Computed values

Calculations on LiNa2Sb (P6_3mc) with PBEsol (remark: doubtful) yield an average electronic part of the relative permittivity of 9.452 and a polarization-averaged long-wavelength refractive index of 3.074.

With PBE, we obtain for TaLi2SbO6 (R-3) an average electronic part of the relative permittivity of 4.652, a polarization-averaged long-wavelength refractive index of 2.157 and a birefringence (ne − no) of 0.083.

Experimentally, AlSb (F-43m) has an electronic permittivity of 10 (cubic) and a refractive index of 3.3 (at 2000 nm, 300 K, transmission and reflectance). With PBEsol, we obtain for AlSb (F-43m) an average electronic part of the relative permittivity of 11.91, a polarization-averaged long-wavelength refractive index of 3.451 and a birefringence (ne − no) of 0.000.

Experiment gives unstrained In2O3 (Ia-3) an electronic permittivity of 3.95 and a refractive index of 2.1. Calculations on corundum-type In2O3 (R-3c) (+3.6% biaxial strain in the (0001) plane) with PBE (remark: doubtful) yield an average electronic part of the relative permittivity of 6.389 and a polarization-averaged long-wavelength refractive index of 2.528.